First-principles data

Calculations on LiYGa4 [P-6m2] with r2SCAN yield a total magnetic moment of 0.00 μB/formula unit.
Calculations on P1 Ru1 Se1 [No. 14] with r2SCAN yield a magnetic moment of 0.00 μB/formula unit.
With WC, we obtain for PdNiV [P4/nmm] (remark: another spin order may be lower) a total magnetic moment of 0.85 μB/formula unit.
With r2SCAN+U, we obtain for Fe1 Ge1 K1 Na1 O4 [No. 82] (remark: the magnetic order is undecided) a total magnetic moment per formula unit of 4.0 μB.
With r2SCAN, we obtain for Al1 Mn5 [No. 12] a total spin moment per formula unit of 0.00 μB.
With PBE, we obtain for K1 La3 Sb2 [No. 129] a net moment per formula unit of 0.00 μB.
With r2SCAN+U, we obtain for BiMnTeO6 [P21/c] a net magnetic moment of 0.00 μB/formula unit.
Calculations on Bi1 Ca2 O6 Ru1 [No. 225] with HSE06 (remark: another spin order may be lower) yield a magnetic moment per formula unit of 3.0 μB.
Calculations on ZnGaTeI [P-3m1] with r2SCAN+rVV10 yield a total magnetic moment per formula unit of 0.00 μB.
Calculations on NaCa3RuO6 [R-3c] with r2SCAN yield a total magnetic moment of 0.00 μB per formula unit.
With PBEsol, we obtain for Ge1 Sn1 Sr1 [No. 156] a total spin moment of 0.00 μB/formula unit.
With PBE, we obtain for Ge3 La2 Zn6 [No. 189] a total magnetic moment per formula unit of 0.00 μB.